Calculated properties

Calculations on Pt1 S2 (P6$_3$mc, #186) with DFT-r2SCAN yield a n$_o$ of 3.865 and a refractive index n$_c$ (E ∥ c) of 2.741.